We ran G0W0 from r²SCAN (with r²SCAN's spin-orbit coupling added) on monoclinic InKS<sub>6</sub>Sn<sub>2</sub> (Cm) and found that its calculated minimum direct band gap (G0W0+SOC) is 3.31 eV and its calculated E<sub>g</sub>,dir − E<sub>g</sub> (G0W0+SOC) is 0.24 eV.
We ran r²SCAN+D4 on Si(CN)F3 (R3m) and found that its formation energy from the elements is -1.98 eV per atom.
When trigonal CaCd<sub>2</sub>P<sub>2</sub> (P-3m1) (+1.2% biaxial strain parallel to (0001)) is calculated with PBEsol (remark: without LO-TO splitting), the ω<sub>max</sub>(Γ) is 251 cm⁻¹.
We ran vdW-DF2 on orthorhombic CoGeNiSi (Pmc2<sub>1</sub>) (remark: doubtful: it includes the strain energy of another functional's geometry) and found that its formation energy from the elements is 0.00 eV per atom.
We ran r²SCAN+rVV10 on orthorhombic ClScTe (Cmcm) (remark: without LO-TO splitting) and found that its ω<sub>max</sub>(Γ) is 298 cm⁻¹.
When rhombohedral CCdS<sub>3</sub> (R-3c) is calculated with PBEsol, the Hill shear modulus is 18.75 GPa, the E<sub>Hill</sub> is 50.47 GPa, the elastic modulus C<sub>11</sub> is 102.5 GPa, the elastic modulus C<sub>12</sub> is 52.67 GPa and the elastic modulus C<sub>13</sub> is 40.68 GPa.
We ran LDA on Mo and found that its density of states N(E) averaged over approximately E<sub>F</sub> ± 0.2 eV is 0.622 states/eV per atom and its ⟨v<sub>F</sub>⟩ is 8.180 10⁵ m/s.
We ran LDA on a 2D form of tetradymite (Bi<sub>2</sub>STe<sub>2</sub>) (R-3m) (2 ML) and found that its cleaving energy is 0.25 J m-2.
We ran PET-OMAD-S (machine-learned potential) on 4H-C and found that its Hill shear modulus is 482.9 GPa, its E<sub>Hill</sub> is 1052 GPa, its elastic modulus C<sub>11</sub> is 1100 GPa, its elastic modulus C<sub>12</sub> is 128.3 GPa, its elastic modulus C<sub>13</sub> is 42.87 GPa and its elastic modulus C<sub>33</sub> is 1210 GPa. Measurements on C (diamond, Fd-3m) find a shear modulus of 530 GPa and a Young's modulus of 1143 GPa (polycrystal, 300 K, CVD diamond).
When monoclinic NaO<sub>5</sub>SiV (C2/c) (compare: mixture) is calculated with LDA, the DFT-LDA atomic volume is 10.32 Å³ per atom and the E<sub>form</sub> calculated within the LDA is -2.710 eV per atom.
We ran r2SCAN on monoclinic AuC<sub>3</sub>FeN<sub>3</sub> (P2<sub>1</sub>/m) and found that its volumetric mass density is 4.37 g/cm3, its ΔE vs. competing phases is 455 meV/atom and its cohesive energy is 5.25 eV per atom.
When monoclinic AsKSe<sub>2</sub> (Cc) is calculated with HSE06, the calculated E<sub>g</sub> (direct) is 2.42 eV.